Calculated properties

Ag2ZnGa3 in C2/m was studied in r2SCAN meta-GGA, where its closest Zn–Ga contact distance equals 2.72 Å and its closest Ag–Ga contact distance equals 2.74 Å.
Within r2SCAN meta-GGA, the (0001) Al₂LaPt₃ surface in P6/mmm (outermost layer LaAl₂, subsurface 3 Pt and, on the other side, outermost layer 3 Pt, subsurface LaAl₂) is found to have a mean E_surf of 1.67 J/m² and a tensile surface stress averaged over both faces and all in-plane directions of 1.4 N/m.
Mg5I2O12 in P1 was studied in r2SCAN meta-GGA, where its theoretical min. direct gap (incl. SOC) equals 3.34 eV.
AlGaMg₃ in Immm was studied in r2SCAN meta-GGA, where its gallium 4s density of states at the Fermi energy per eV per gallium atom equals 0.056, its gallium 4p density of states at the Fermi energy per eV per gallium atom equals 0.42 and its aluminum 3p density of states at the Fermi energy per eV per aluminum atom equals 0.37.
Within DFT (PBEsol), As₆Ge₃Li₂Si in P1 is found to have a theoretical E_gap of 0.00 eV.
Within HSE06 hybrid DFT, HLuS in P-6m2 is found to have a theoretical direct band gap of 2.98 eV and a theoretical Eg^SOC of 2.28 eV.
Within r2SCAN meta-GGA, a random substitutional alloy of Cu₂Zn₀.₁₂₅Mg₀.₈₇₅SiS₄ in Pmn2₁ is found to have a formation energy per atom of -0.82 eV atom⁻¹.
A self-localized hole in H-BLaO₃ in P2₁/m was studied in r2SCAN meta-GGA, where its energy gain of the trapped state over the delocalized state equals 0.56 eV, its level energy relative to the VBM (E − E_VBM) equals 1.82 eV and its energy cost of the lattice distortion equals 1.26 eV.
AgLa₂Si₃ in P-6m2 was studied in MACE-MPA-0 (machine-learned potential), where its C44 equals 44.17 GPa, its Poisson's ratio (Voigt–Reuss–Hill average) equals 0.270, its longitudinal sound velocity vl (polycrystalline) equals 4.749 km s⁻¹, its transverse wave speed cT in a polycrystalline solid equals 2.664 km s⁻¹ and its Debye temperature from elastic constants equals 311.3 K.
Within r²SCAN+rVV10 with HSE06 band edges, Pmmn CrSBr(001) on R-3 CaMgC2O6(10-11) is found to have a band offset VBM(CrSBr) − VBM(CaMgC₂O₆) of 0.33 eV and a band offset CBM(CrSBr) − CBM(CaMgC₂O₆) of -5.13 eV.
Within r2SCAN meta-GGA, Bi₂Ca₄O₉ in P-3c1 (evaluated at temperature T = 300 K) is found to have a lattice thermal conductivity κL of an individual 100 nm crystallite along the a axis of 3.6 W/mK, an intragrain lattice thermal conductivity along b for a grain size of 100 nm of 3.6 W/mK and a κL ∥ c (within one 100 nm grain) of 2.8 W/mK.
Within MS-PBEl, Ba₆Mo₂N₆O in R-3 is found to have a directionally averaged hole effective mass (harmonic mean) of 0.974 m_0.